compound, space group, system, method, remark, result
TiP-type zirconium monophosphide, -, dilute Al impurity, r2SCAN, it replaces Zr, enthalpy of solution at saturation 1.27 eV; volume difference relative to the pure host -3.6 Å³ per solute atom
orthorhombic MoO₆W, "Amm2, #38", W on the Mo site, r²SCAN with HSE06 band edges, -, number of unpaired spins in charge state +3 1; number of unpaired spins in charge state +2 0.00; number of unpaired spins in charge state 0 0.00